According to r2SCAN+rVV10, hexagonal AuSn(0001)/face-centered cubic Ag(111) has a work of separation of 1.43 J/m², a shortest distance across of 2.63 Å and a contact potential of -0.355 eV. According to r2SCAN+rVV10, a Mo(110) coating on CdF2(110) (remark: this method failed a lab check: a work of adhesion's change between two substrates) has a work of separation of 1.79 J/m², a work of adhesion (at most twice the metal's surface energy) of 1.79 J/m² and a contact angle of 118 degrees. According to r2SCAN+rVV10, a Pt(111) coating on Ni2B(112) has a work of separation of 4.07 J/m² and a spacing of 1.75 Å. According to r2SCAN+rVV10, bcc Na(110)/tetragonal Hf5Te4(100), fit 2 has a work of separation of 0.548 J/m², a shortest distance across of 3.07 Å and a contact potential of -0.595 eV.